Compound	Symmetry	System	Functional	Remark	Result
Ca2GeSnTe4	Cmmm	start: r²SCAN, carriers: holes	G₀W₀@r2SCAN	-	minimum directional hole effective mass (G₀W₀) 0.05 m_0; mh* (G0W0, heaviest direction) 0.11 m_0; assured m*_DOS,h (G₀W₀) 0.08 m_0; G₀W₀ valence-band complexity factor 1.3; assured hole Fermi-surface complexity factor Nv*K* at the G₀W₀ level 1.1
AgMg4SrZn2	R-3m	-	DFT (r2SCAN)	-	ε′(633 nm) -20; imaginary dielectric function ε2(633 nm) 20
In2GaN3	P-3m1	+0.75% uniaxial strain along [0001]	AM05	-	calculated Eg^dir 0.549 eV
zincblende cadmium telluride	F-43m	Cd vacancy neighboring As replacing Te	hybrid DFT (HSE06)	As_Te–v_Cd(+2) can rearrange into a lower defect; the host may rearrange around As_Te–v_Cd(-1); As_Te–v_Cd can rearrange into a lower defect	transition level (+2/−1) above Ev 0.63 eV; transition level (+2/−1) below Ec 0.88 eV
As2MnSr2	Ibam	-	DFT (r2SCAN)	-	mean-field ordering temperature 783 K; ΘCW -849 K
Zr4Mn3Ir	P2/m	-	DFT (r2SCAN)	-	cell volume per atom 18 Å3/atom
GaLa3Se6	Cmc21	-	hybrid DFT (HSE06)	-	calculated minimum direct energy gap 2.55 eV; crystal density 5.39 g cm⁻³; ΔE vs. competing phases -4 meV atom⁻¹
Bi3S4SbTe2	Cm	-	HSE06+D3(BJ)	-	calculated bandgap energy 0.9 eV
C5H11CoNO7S	P21	-	r2SCAN+rVV10	-	stiffness matrix element C46 -0.6 GPa
AuBaPZn2	I4mm	-	DFT (r2SCAN)	-	⟨V_Bader⟩(Ba) 24.7 Å^3; ⟨V_Bader⟩(Au) 26.1 Å^3; ⟨V_Bader⟩(Zn) 15.5 Å^3; ⟨V_Bader⟩(P) 24.8 Å^3
La2W2C3	C2/m	-	DFT (r2SCAN)	-	Fermi-level DOS including spin-orbit effects 0.32 per eV per atom; atomization energy per atom with SOC 6.77 eV/atom
La6SbSn	P4/mmm	-	DFT (r2SCAN)	-	E_form -0.6 eV/atom
CdTe1−xSex (x = 0.886)	F-43m	disordered solid solution	hybrid DFT (HSE06)	-	calculated energy gap including spin-orbit interaction 1.33 eV; calculated bandgap bowing coefficient b 0.62 eV; SOC-corrected bandgap bowing parameter 0.73 eV
tetragonal zircon BiVO4	I41/amd	temperature: 300, grain: 20, mass of: Bi, mass: 140.9	Boltzmann equation in r2SCAN, with Bi's mass set to 140.9	-	average lattice thermal conductivity at room temperature for a grain size of 20 nm (BTE, r2SCAN, atomic mass of one element modified) 1.52 W/mK
Be4IrAl	F-43m	-	SevenNet-0+D3(BJ) (machine-learned potential)	-	softest optical mode frequency at q = 0 (negative if unstable) 222.6 1/cm
Ga2Mg8Ru	C2/m	-	DFT (r2SCAN)	-	cell volume per atom 19 Å3/atom